compound, space group, system, measured, theory, remark, result
"a-SiO2/(Mo,V)O_x/a-HfO2 (Mo:V = 50:50 in the interlayer)", -, -, -, r2SCAN, a learned potential made the glass, (E − E_crystalline oxide) per cation -0.194 eV
In3P2As, I-4m2, -, -, r2SCAN, -, mean atomic volume 27 Å³/atom
HfY2S5, Pnma, at 600 kelvin, -, r2SCAN, -, κ_L along a 1.5 W/mK; LTC along the b-axis 2.0 W/mK; κ_ph ∥ c 1.8 W/mK
Cu3PdTi2, C2/c, -, -, r2SCAN, -, average Bader volume per Ti atom 10.6 Å3; average Bader volume per Pd atom 18.8 Å3; average Bader volume per Cu atom 13.9 Å3
"Im-3m Li(110) deposited on Fm-3m LaSb(100), fit 2", -, -, -, r2SCAN+rVV10, -, interfacial work of separation 1.08 J/m2; minimum distance across the interface d_min 2.67 angstrom; ΔΦ (film relative to the substrate) -0.632 eV
dicesium hexachloroplutonate (Cs2PuCl6), P-3m1, -, -, PET-OMat-S (machine-learned potential), -, minimum optical phonon frequency ω_min at the Γ point (imaginary modes negative) 31.46 cm^-1
Ga2Zn4Te5(001) slab, I4_1/amd, -, -, r2SCAN+rVV10, -, surface energy γ 0.6 J/m2
C8H24Br3N4O4Pd, C2, -, -, r2SCAN+rVV10, -, optical reflectivity R at 450 nm 9 %; optical reflectivity R at 550 nm 7 %; optical reflectivity R at 633 nm 15 %; optical reflectivity R at 650 nm 19 %
In3La, Pm-3m, -, -, r2SCAN, -, bulk modulus B_0 55 GPa
perovskite potassium tantalate, -, "Li_{Ta}, 1 of 8 replaced", -, PBEsol, -, net μ_spin per cell 3.999 Bohr magnetons; maximum local spin moment 0.365 Bohr magnetons
Ga7Ir4La3, C2/m, -, -, r2SCAN, -, "optical dielectric constant (real part, 633 nm) -1.1; dielectric loss factor ε″ at 633 nm wavelength 21"
PaCs2F7(20-1) slab, C2/c, "F-terminated, with F beneath", -, r2SCAN, -, "surface relaxation Δz of the outer F atoms (relative to the slab center, outward positive) -0.30 angstrom"
Sn2Zn3Pt2, P6_3/mmc, spin-restricted, -, r2SCAN, -, enthalpy of formation -0.5 eV/atom
CdRb2O2, I4/mmm, -, -, PBEsol+D3, -, enthalpy of formation -1.3 eV/atom
MgCa3Br8, R-3m, -, -, HSE06, -, calculated smallest valence-to-conduction band separation at the same k-point 5.17 eV; calculated band gap including spin-orbit coupling 5.07 eV
yttrium scandate (YScO3), P6_3/mmc, -, -, r2SCAN, -, net spin moment 0.0 μB/atom
ordered ZrSnS2.5Se1.5, P3m1, -, -, rev-vdW-DF2, -, mean atomic volume 24 Å³/atom
ordered Sn0.125Ge0.25Si0.625, Pmm2, "ε_biax = -3.6% in the (100) plane, all other strains zero", -, OFR2, -, energy relative to the unstrained structure 42.09 meV atom⁻¹; average of the two in-plane principal stresses (tension taken as positive) -8.439 GPa
YPmNa2Te4, P2/m, -, -, r2SCAN+rVV10, 4f levels left out, calculated smallest valence-to-conduction band separation at the same k-point 1.41 eV; calculated band gap including spin-orbit coupling 1.11 eV; calculated smallest direct gap including spin–orbit coupling (SOC) 1.11 eV
CuCaSrGe3, Fmmm, -, -, r2SCAN, -, "ε″ (interband, 3 eV) 13; ε″ (interband, 5 eV) 7.0"
SnZr3P, Cmcm, -, -, r2SCAN, -, 400–700 nm absorption cross section per volume of a sphere in water in the small-particle limit 15 μm²/μm³; 700–1350 nm absorption cross section per volume of a sphere in water in the small-particle limit 5.5 μm²/μm³
rock-salt thulium arsenide(100) slab, -, "TmAs-terminated, with TmAs beneath", -, r2SCAN, -, "surface relaxation Δz of the outer Tm atoms (relative to the slab center, outward positive) -0.11 angstrom; surface relaxation Δz of the outer As atoms (relative to the slab center, outward positive) 0.07 angstrom"
α-bismuth, -, -, bulk modulus 30 GPa, LDA, -, bulk modulus B_0 44 GPa
amorphous 39.9Al2O3·35SiO2·25.2MgO, -, -, -, r2SCAN+rVV10, a learned potential made the glass; this method failed its lab check; its conductivities tend to be low, Allen-Feldman thermal conductivity at room temperature 1.29 W/mK; thermal diffusivity coefficient at room temperature 0.558 mm²/s
diyttrium carbide (Y2C), R-3m, -, -, LDA, -, density 4.85 g/cm3; E_hull (compound itself excluded from the hull) -56 meV atom⁻¹; density of states at the Fermi level 1.05 per eV per atom
ordered Al0.5Ga0.5PTe2Se2, P1, +0.5% uniaxial strain parallel to [100], -, HSE06, -, calculated E_g^dir 1.495 eV; energy relative to the unstrained structure 0.095 meV atom⁻¹; σ_uniaxial (tensile > 0) 0.204 GPa
NaBa3BiO6, R-3c, electrons, -, HSE06 + SOC, -, 600 K Seebeck coefficient when doped to 1e+18 carriers per cubic centimeter -508 μV K⁻¹; 600 K Seebeck coefficient when doped to 1e+19 carriers per cubic centimeter -313 μV K⁻¹; 600 K Seebeck coefficient when doped to 1e+20 carriers per cubic centimeter -137 μV K⁻¹; 600 K Seebeck coefficient when doped to 1e+21 carriers per cubic centimeter -31 μV K⁻¹
magnesium orthosilicate (Mg2SiO4), Cmc2_1, "Al_{Si}, growth conditions giving the lowest defect formation energy", -, r2SCAN with HSE06 band edges, further charges may be stable, defect formation energy at the valence band maximum (q = 0) 0.38 eV; defect formation energy at the valence band maximum (q = -1) 1.91 eV
ZnAgHf, P4/nmm, -, -, r2SCAN, -, bare plasma frequency ω_pl 4.53 eV; RMS Fermi velocity 5.63 ×10⁵ m/s; product of electrical resistivity ρ and carrier mean free path λ 14.0 ×10⁻¹⁶ Ω m²; minimum plasma frequency 4.40 eV; maximum plasma energy ħω_p 4.60 eV; electrical resistivity times electron mean free path (ρ·λ) for transport along the best axis 13.3 ×10⁻¹⁶ Ω m²
OsZrGe, P-62m, -, -, r2SCAN, -, calculated band gap E_g 0.0 eV
Zn3AsBr3, Pm, -, -, HSE06, -, calculated E_g^dir 2.143 eV
NaTlAg2Cl6, R3, -, -, r2SCAN+rVV10, -, mean atomic volume 24 Å³/atom